Simulation summary

## tetragonal Mn$_2$V$_3$Pt$_2$Ni$_3$ (P4/mmm, #123)
DFT (PBEsol) results
remark: doubtful: a reported test of magnetic order or of stability may not show what is said of it; another spin order may be lower
magnetic moment: 7.18 μB/formula unit